DFT results

With r²SCAN, we obtain for Y3GaI3 (P-31m) a volume of the unit cell of 499.1 Å³ and a number of atoms in the cell of 14. With GGA-PBEsol, we obtain for Mo2SbS2 (P21/m) a volume of the conventional unit cell of 184.2 Å³, a number of atoms in the cell of 10 and a volume per atom of 18.42 Å³. With LDA, we obtain for BAl4As4Sb (Imm2) a unit cell volume (20 atoms) of 430.9 Å³. Calculations on fcc Zr with GGA-PBEsol (remark: doubtful) yield a unit cell volume (4 atoms) of 89.13 Å³. Calculations on La6CoSi3 (C2/m) with r²SCAN yield a unit cell volume (Z = 4) of 1110 Å³. Calculations on AlB3N4 (Imm2) with PET-MAD-S 1.6+D3(BJ) (machine-learned potential) yield a unit cell volume of 162.4 Å³, a number of formula units Z of 2 and a volume per atom of 10.15 Å³. With HSE06, we obtain for CsIn2ClBr2 (I4/mmm) a unit cell volume (12 atoms) of 478.4 Å³. With r²SCAN, we obtain for AgCuO2 (C2/m) a volume of the unit cell of 96.08 Å³, a number of formula units Z of 2 and a volume per atom of 12.01 Å³. Calculations on Zn6As3Br2Cl (I212121) with r2SCAN+rVV10 yield a conventional cell volume (48 atoms) of 1148 Å³ and a volume per atom of 23.92 Å³. With r²SCAN, we obtain for KAlZr2O6 (Fm-3m) a cell volume V (40 atoms) of 560.6 Å³. Calculations on SrLaFeVO6 (P1) with r2SCAN+U yield a volume of the conventional unit cell of 355.8 Å³, a number of atoms in the cell of 30 and a volume per atom of 11.86 Å³. Calculations on NdIrInAl4 (P4/mmm) with SevenNet-l3i5 (machine-learned potential) yield a volume of the conventional unit cell of 138.2 Å³ and a number of atoms in the cell of 7. With HSE03, we obtain for BaSr7Sn16 (Pm) a cell volume V of 811.8 Å³, a number of formula units Z of 1 and a volume per atom of 33.83 Å³. With r²SCAN, we obtain for ScPS2 (C2/c) a volume of the unit cell (16 atoms) of 318.8 Å³. With PW91, we obtain for Mg2AsCl (R3m) a volume of the unit cell (hexagonal axes) of 327.9 Å³, a number of atoms in the cell of 12 and a volume per atom of 27.33 Å³. Calculations on C4Br4S3 (P-1) with LDA yield a unit cell volume (Z = 2) of 440.1 Å³. With MACE-MPA-0 (machine-learned potential), we obtain for Ni (Fm-3m) a unit cell volume (4 atoms) of 43.66 Å³. Calculations on ZnSi(BO3)2 (R-3) with HSEsol yield a cell volume (hexagonal axes) of 241.2 Å³ and a number of formula units Z of 3. With PET-MAD-S 1.6 (machine-learned potential), we obtain for ordered Bi2S0.5Se2.5 (C2/m) a cell volume V (20 atoms) of 607.0 Å³. With GGA-PBEsol, we obtain for ZnV2Te4 (C2/m) a cell volume V (14 atoms) of 327.7 Å³. With AM05, we obtain for AlGa2As2Sb (P1) a unit cell volume of 301.0 Å³ and a number of atoms in the cell of 12. Calculations on Pb6SiO8 (P63mc) with SevenNet-l3i5 (machine-learned potential) yield a unit-cell volume (30 atoms) of 625.9 Å³. With BEEF-vdW, we obtain for Sn6P3Se4S2 (C2/m) a unit cell volume of 778.5 Å³ and a number of atoms in the cell of 30. Calculations on FeCrTe5 (Pmm2) with r2SCAN+rVV10 yield a volume of the unit cell (Z = 2) of 372.4 Å³ and a volume per atom of 26.60 Å³. Calculations on LiMg2Pd3Sb3 (Imm2) with r²SCAN yield a cell volume V (Z = 2) of 367.0 Å³ and a volume per atom of 20.39 Å³. Calculations on Ga3AlAs3Bi (R3m) with GGA-PBEsol yield a volume of the conventional unit cell (hexagonal axes) of 595.6 Å³, a number of atoms in the cell of 24 and a volume per atom of 24.81 Å³. With WC, we obtain for Tl2ClBr (P4/mmm) a unit cell volume of 113.6 Å³ and a number of formula units Z of 1. With HSE06, we obtain for Pt3Pd3Ag3AlIn2 (Cmm2) a cell volume of 392.8 Å³ and a number of formula units Z of 2. Calculations on LaNiRuSi2 (I-4m2) with HSE06 yield a unit cell volume of 168.5 Å³ and a number of atoms in the cell of 10. With PET-OMAD-S (machine-learned potential), we obtain for Ag2Rh2Pt5 (Imm2) a volume of the conventional unit cell (18 atoms) of 268.9 Å³. Calculations on Co2PdNi (R-3m) with MACE-MPA-0 (machine-learned potential) yield a unit cell volume (hexagonal axes, Z = 6) of 294.7 Å³. Calculations on 3R-MoSSe with LDA yield a unit cell volume (hexagonal axes) of 163.5 Å³ and a number of formula units Z of 3.